First-principles data

Task: estimate the DFT-r2SCAN result for EuLi2O4Si in No. 152.
Answer: elastic constant (C11) 172 GPa, elastic constant (C12) 55.2 GPa, elastic constant (C13) 56.9 GPa, elastic constant (C33) 203 GPa, elastic constant (C44) 62.4 GPa and elastic constant (C14) 8.2 GPa

Task: estimate the DFT-r2SCAN result for Hf4Ge2CN in P-3m1.
Answer: elastic constant (C11) 276 GPa, elastic constant (C12) 98.5 GPa, elastic constant (C13) 129 GPa, elastic constant (C33) 293 GPa, elastic constant (C44) 126 GPa and elastic constant (C14) 0.6 GPa